Calculated properties

## monoclinic C8H8Cu2N8 (space group P21/c), self-trapped electron polaron
r2SCAN+rVV10 results
self-trapping energy E_ST: 0.22 eV
energy level below the conduction band minimum: 1.07 eV
structural distortion energy ΔE_dist: 0.85 eV

## monoclinic Ti3NbAl4 (space group C2/m)
hybrid DFT (HSE06) results
computed band-gap energy: 0.00 eV

## orthorhombic ZnSnN2 (space group Pna21), lattice parameters set to ZnGeN2 values
GLLB-SC results
hole effective mass (harmonic mean over directions): 0.387 mₑ

## monoclinic Ba4LaRu3O12 (space group C2/m), point defect Fe_Ru (site 1 of 2), 1 out of 6
HSE03 results
net spin magnetic moment per cell: 12 μB
largest atomic spin magnetic moment: 1.766 μB

## orthorhombic Sc3GaTe6 (space group Cmc21), point defect Te_Ga
hybrid DFT (HSE06) results
charge-state transition level (0/-1) referenced to the VBM: 0.25 eV
charge-state transition level (0/-1) under the CBM: 0.80 eV

## rhombohedral ordered Mg2Sn0.5Si0.5 (space group R-3m), evaluated at temperature T = 600 K
DFT (r2SCAN) results
ω at 50% κ_ph accumulation: 64 1/cm
ω at 90% κ_ph accumulation: 203 1/cm

## tetragonal Sr2CoO2Cl2 (space group I4/mmm), evaluated at temperature T = 300 K
r2SCAN+U results
median MFP of heat-carrying phonons: 18 nm
median group velocity v_g of the heat carriers: 2.9 km/s
median relaxation time τ of the heat carriers: 6.0 ps

## rhombohedral CuFeO3 (space group R-3)
r2SCAN+U results
highest magnetic moment on any atom: 3.82 μB
spontaneous magnetization: 0.72 T
magnetic energy difference ΔE = E_other − E_FM (lowest-energy other order): -259 meV per magnetic atom

## Sr3RhSn3 (space group C2/m), neutral Sn vacancy, Sn-rich
DFT (r2SCAN) results
defect formation enthalpy ΔH_f: 1.75 eV

## monoclinic Y4SiPS2 (space group P2/m)
DFT (r2SCAN) results
elastic constant C11: 154 GPa
elastic constant C12: 42.4 GPa
elastic constant C13: 52.3 GPa
elastic constant C22: 157 GPa
elastic constant C23: 54.9 GPa
elastic constant C33: 147 GPa

## tetragonal Sr2CaPd4Zn3 (space group P-4m2)
DFT (r2SCAN) results
worst-axis resistivity scaling figure of merit ρ_0 × λ: 23.4 ×10⁻¹⁶ Ω m²

## tetragonal BaBi2Nb2O9 (space group I4/mmm), CB electrons
r2SCAN + SOC results
S at carrier concentration 1e+18 cm⁻³ and T = 300 K: -493 μV/K
S at carrier concentration 1e+19 cm⁻³ and T = 300 K: -298 μV/K
S at carrier concentration 1e+20 cm⁻³ and T = 300 K: -122 μV/K
S at carrier concentration 1e+21 cm⁻³ and T = 300 K: -46 μV/K

## cubic Y12Zn6Sn (space group Im-3)
DFT (r2SCAN) results
mean net atomic charge of Y from Bader analysis: 1.19 e
mean net atomic charge of Zn from Bader analysis: -1.79 e
mean net atomic charge of Sn from Bader analysis: -2.55 e

## orthorhombic Y3CrS6 (space group Pnnm)
DFT (r2SCAN) results
spontaneous magnetization: 0.17 T

## Be2(BO3)(OH)·H2O (space group P1), at 300 K
r2SCAN+rVV10 results
frequency at which the normalised accumulated lattice thermal conductivity for 100 nm crystallites reaches 50%: 149 1/cm
frequency at which the normalised accumulated lattice thermal conductivity for 100 nm crystallites reaches 90%: 540 1/cm

## hexagonal IrB3 (space group P63/mmc)
DFT (r2SCAN) results
mean net atomic charge of Ir from Bader analysis: -0.04 e
mean net atomic charge of B from Bader analysis: 0.01 e